Boltzmann equation in r²SCAN predicts that the gold aluminum telluride AuAlTe2 [Pna21] (temperature: 300) has an average phonon broadening relative to mode frequency at 300 K from the BTE with the r2SCAN functional of 21.40 %.